[r²SCAN] trigonal Ba₆Cl₂O₁₂PtRu₂ [P-3m1], at 300 K: lattice thermal conductivity within one 100 nm grain (a) = 1.2 W/(m K), lattice thermal conductivity within one 100 nm grain (b) = 1.2 W/(m K), lattice thermal conductivity within one 100 nm grain (c) = 0.60 W/(m K)
[r²SCAN] monoclinic FeNiS₄ [P2₁/c], at 600 K: lattice thermal conductivity within one 100 nm grain (a) = 6.2 W/(m K), lattice thermal conductivity within one 100 nm grain (b) = 6.5 W/(m K), lattice thermal conductivity within one 100 nm grain (c) = 6.4 W/(m K)
[r²SCAN] monoclinic O₆Sb₂W [P2₁], at 600 K: lattice thermal conductivity within one 100 nm grain (a) = 1.6 W/(m K), lattice thermal conductivity within one 100 nm grain (b) = 1.2 W/(m K), lattice thermal conductivity within one 100 nm grain (c) = 1.4 W/(m K)
[r2SCAN+U] orthorhombic MnO₃Si [Pbcn], at 600 K: lattice thermal conductivity within one 100 nm grain (a) = 1.1 W/(m K), lattice thermal conductivity within one 100 nm grain (b) = 1.1 W/(m K), lattice thermal conductivity within one 100 nm grain (c) = 2.8 W/(m K)
[r²SCAN] SrCaCoN2 [C2/m], at 300 K: lattice thermal conductivity within one 100 nm grain (a) = 3.4 W/(m K), lattice thermal conductivity within one 100 nm grain (b) = 4.6 W/(m K), lattice thermal conductivity within one 100 nm grain (c) = 4.0 W/(m K)
[r2SCAN+U] orthorhombic Na₂NiO₂ [Cmc2₁], at 300 K: lattice thermal conductivity within one 100 nm grain (a) = 18 W/(m K), lattice thermal conductivity within one 100 nm grain (b) = 3.4 W/(m K), lattice thermal conductivity within one 100 nm grain (c) = 3.0 W/(m K)
[r²SCAN] hexagonal AlLa₃S₇V [P6₃], at 600 K: lattice thermal conductivity within one 100 nm grain (a) = 0.81 W/(m K), lattice thermal conductivity within one 100 nm grain (b) = 0.81 W/(m K), lattice thermal conductivity within one 100 nm grain (c) = 1.3 W/(m K)
[r²SCAN] monoclinic F₇GeIn [P2₁], at 300 K: lattice thermal conductivity within one 100 nm grain (a) = 1.7 W/(m K), lattice thermal conductivity within one 100 nm grain (b) = 2.5 W/(m K), lattice thermal conductivity within one 100 nm grain (c) = 1.4 W/(m K)
[r²SCAN] monoclinic HgO₄W [C2/c], at 600 K: lattice thermal conductivity within one 100 nm grain (a) = 1.9 W/(m K), lattice thermal conductivity within one 100 nm grain (b) = 0.81 W/(m K), lattice thermal conductivity within one 100 nm grain (c) = 1.7 W/(m K)
[r²SCAN] hexagonal AlCe₃MgS₇ [P6₃], at 300 K: lattice thermal conductivity within one 100 nm grain (a) = 1.1 W/(m K), lattice thermal conductivity within one 100 nm grain (b) = 1.1 W/(m K), lattice thermal conductivity within one 100 nm grain (c) = 1.8 W/(m K)
[r²SCAN] MgMnTiS4 [Imma], at 300 K (remark: metallic, and in good metals electrons carry most of the heat; the lattice part leaves out scattering by electrons, so may be too high): lattice thermal conductivity within one 100 nm grain (a) = 2.1 W/(m K), lattice thermal conductivity within one 100 nm grain (b) = 1.7 W/(m K), lattice thermal conductivity within one 100 nm grain (c) = 1.8 W/(m K)
[r2SCAN+rVV10] orthorhombic Ba₂CrS₃ [Pnma], at 300 K: lattice thermal conductivity within one 100 nm grain (a) = 1.1 W/(m K), lattice thermal conductivity within one 100 nm grain (b) = 2.1 W/(m K), lattice thermal conductivity within one 100 nm grain (c) = 0.92 W/(m K)
[r²SCAN] orthorhombic Ho₂O₄SeSi [Pbcm], at 600 K: lattice thermal conductivity within one 100 nm grain (a) = 1.2 W/(m K), lattice thermal conductivity within one 100 nm grain (b) = 1.9 W/(m K), lattice thermal conductivity within one 100 nm grain (c) = 1.2 W/(m K)
[r²SCAN] monoclinic Bi₄CaO₉ [P2/c], at 300 K: lattice thermal conductivity within one 100 nm grain (a) = 1.2 W/(m K), lattice thermal conductivity within one 100 nm grain (b) = 1.2 W/(m K), lattice thermal conductivity within one 100 nm grain (c) = 1.4 W/(m K)